With PBEsol, we obtain for B1 lithium hydride a unit-cell volume of 62.71 Å³, a number of formula units Z of 4 and a volume per atom of 7.839 Å³.